La7AgMn8O24 (space group Pm-3m) was studied in r²SCAN+U, where its E_above_hull equals 27 meV/atom, its total density of states (TDOS) at EF equals 0.08 per eV per atom, its bare electronic specific heat coefficient γ equals 7.2 mJ/(mol K²) and its mass per unit volume equals 6.77 g/cm3. Within r2SCAN, La5AuIn2 (space group Pbam) is found to have an E_above_hull of 34 meV/atom, an E_coh of 4.05 eV/atom, a total density of states (TDOS) at EF of 1.09 per eV per atom, a bare electronic specific heat coefficient γ of 20.64 mJ/(mol K²), a mass per unit volume of 7.25 g/cm3 and a formation energy with SOC of -0.574 eV/atom. CuAgZn3 (space group Pnma) was studied in r2SCAN, where its E_above_hull equals 55 meV/atom, its E_coh equals 2.27 eV/atom, its total density of states (TDOS) at EF equals 0.22 per eV per atom, its bare electronic specific heat coefficient γ equals 2.55 mJ/(mol K²) and its mass per unit volume equals 8.70 g/cm3. BaCaPdAg (space group R3m) was studied in r2SCAN, where its E_above_hull equals 79 meV/atom, its E_coh equals 3.17 eV/atom, its total density of states (TDOS) at EF equals 0.45 per eV per atom, its bare electronic specific heat coefficient γ equals 4.20 mJ/(mol K²) and its mass per unit volume equals 5.42 g/cm3. rhombohedral MoAl4C3 (space group R-3m) was studied in PET-MAD, harmonic, at constant volume, on a structure that the potential relaxed and DFT didn't, where its harmonic heat capacity at 298 K by a learned potential equals 140.8 J/(mol K). When EuTe (Fm-3m) is measured, the density is 6.45 g/cm³ (rock salt) and the formation enthalpy is -389.9 kJ/mol (rock-salt, 298 K). rocksalt europium monotelluride (EuTe) was studied in r²SCAN+rVV10, where its E_above_hull equals 0.0 meV/atom, its E_coh equals 4.42 eV/atom, its total density of states (TDOS) at EF equals 0.20 per eV per atom, its bare electronic specific heat coefficient γ equals 0.94 mJ/(mol K²), its mass per unit volume equals 6.74 g/cm3 and its formation energy with SOC equals -1.965 eV/atom. Within r2SCAN, orthorhombic Li2CdSiO4 (space group Pnma) is found to have a heat capacity Cv at 50 K of 19.2 J/(mol K), a heat capacity Cv at 100 K of 48.0 J/(mol K), a heat capacity Cv at 200 K of 104.0 J/(mol K), a heat capacity Cv at 298 K of 137.6 J/(mol K), a heat capacity Cv at 600 K of 178.4 J/(mol K) and a heat capacity Cv at 1000 K of 191.2 J/(mol K). Within PBEsol+DMFT, monoclinic La2Co5IrRh4 (space group C2/m) is found to have a γ of 126.0 mJ/(mol K²). TaGe2 (space group P6222) was studied in r²SCAN, quasi-harmonic to first order, at constant pressure, with the electrons' part, if any, where its r2SCAN-calculated heat capacity Cp at room temperature equals 72.6 J/(mol K). Experiment gives HgSe (α, zincblende, F-43m) a standard entropy of 100.7 J/(mol K) (298.15 K, third-law value, low-temperature heat capacity). Within PET-OMAD-S (machine-learned potential), cinnabar-type mercury(II) selenide (HgSe) is found to have an entropy (298.15 K) of 100.26 J/(mol K). Within r2SCAN, orthorhombic Ca3MgSn2 (space group Ibam) is found to have a phonon entropy Sph(50 K) of 30.0 J/(mol K), a phonon entropy Sph(100 K) of 88.2 J/(mol K), a phonon entropy Sph(200 K) of 174.6 J/(mol K), a phonon entropy Sph(298 K) of 231.0 J/(mol K), a phonon entropy Sph(600 K) of 333.0 J/(mol K) and a phonon entropy Sph(1000 K) of 409.2 J/(mol K). MnFeNi2B4 (space group Imm2) was studied in r²SCAN, harmonic, at constant volume, where its Cv (r2SCAN, harmonic, T = 298 K) equals 144.0 J/(mol K). Within r2SCAN, monoclinic La8RhPd2 (space group C2/m) is found to have an E_above_hull of 36 meV/atom, an E_coh of 4.56 eV/atom, a total density of states (TDOS) at EF of 0.93 per eV per atom, a bare electronic specific heat coefficient γ of 24.1 mJ/(mol K²) and a mass per unit volume of 6.61 g/cm3. Within r2SCAN, Pt2MnGa (space group I4/mmm) is found to have an E_above_hull of 31 meV/atom, an E_coh of 5.06 eV/atom, a total density of states (TDOS) at EF of 0.28 per eV per atom, a bare electronic specific heat coefficient γ of 2.60 mJ/(mol K²), a mass per unit volume of 14.6 g/cm3 and a formation energy with SOC of -0.674 eV/atom. La2YScO6 (space group P21/c) was studied in r2SCAN, where its phonon entropy Sph(50 K) equals 17 J/(mol K), its phonon entropy Sph(100 K) equals 62 J/(mol K), its phonon entropy Sph(200 K) equals 154 J/(mol K), its phonon entropy Sph(298 K) equals 231 J/(mol K), its phonon entropy Sph(600 K) equals 388 J/(mol K) and its phonon entropy Sph(1000 K) equals 511 J/(mol K). cubic NbRhCo4 (space group F-43m) was studied in PBEsol+DMFT, where its γ equals 72.30 mJ/(mol K²). Within r2SCAN, tetragonal YGeS (space group P4/nmm) is found to have an E_above_hull of 66 meV/atom, an E_coh of 5.17 eV/atom, a total density of states (TDOS) at EF of 0.30 per eV per atom, a bare electronic specific heat coefficient γ of 2.13 mJ/(mol K²) and a mass per unit volume of 5.12 g/cm3. monoclinic Ti3Nb2Mo2 (space group C2/m) was studied in r2SCAN, where its E_above_hull equals 35 meV/atom, its E_coh equals 5.50 eV/atom, its total density of states (TDOS) at EF equals 1.11 per eV per atom, its bare electronic specific heat coefficient γ equals 18.34 mJ/(mol K²) and its mass per unit volume equals 7.40 g/cm3. Within r2SCAN, tetragonal Sr4Ca4Mg (space group I4/mmm) is found to have an E_above_hull of 59 meV/atom, an E_coh of 1.88 eV/atom, a total density of states (TDOS) at EF of 1.27 per eV per atom, a bare electronic specific heat coefficient γ of 27.00 mJ/(mol K²) and a mass per unit volume of 2.16 g/cm3. Within r2SCAN, Ca4Cu5P6 (space group Cmcm) is found to have an E_above_hull of 50 meV/atom, an E_coh of 4.00 eV/atom, a total density of states (TDOS) at EF of 0.39 per eV per atom, a bare electronic specific heat coefficient γ of 13.8 mJ/(mol K²) and a mass per unit volume of 4.15 g/cm3. orthorhombic MnSeO4 (manganese(II) selenate) (space group Pnma) was studied in r²SCAN+U, where its heat capacity Cv at 50 K equals 23.4 J/(mol K), its heat capacity Cv at 100 K equals 54.0 J/(mol K), its heat capacity Cv at 200 K equals 91.2 J/(mol K), its heat capacity Cv at 298 K equals 111.0 J/(mol K), its heat capacity Cv at 600 K equals 136.2 J/(mol K) and its heat capacity Cv at 1000 K equals 144.0 J/(mol K). Within r2SCAN, hexagonal Ta2Fe3Ru (space group P63/mmc) is found to have an E_above_hull of 55 meV/atom, an E_coh of 6.16 eV/atom, a total density of states (TDOS) at EF of 0.92 per eV per atom, a bare electronic specific heat coefficient γ of 13.02 mJ/(mol K²), a mass per unit volume of 12.52 g/cm3 and a formation energy with SOC of -0.136 eV/atom. orthorhombic HfNiSi (space group Pnma) was studied in r²SCAN, harmonic, at constant volume, where its Cv (r2SCAN, harmonic, T = 298 K) equals 66.6 J/(mol K). Within r2SCAN, orthorhombic MnPS (space group Pmn21) is found to have an E_above_hull of 210 meV/atom, an E_coh of 3.73 eV/atom, a total density of states (TDOS) at EF of 0.33 per eV per atom, a bare electronic specific heat coefficient γ of 2.31 mJ/(mol K²) and a mass per unit volume of 3.75 g/cm3.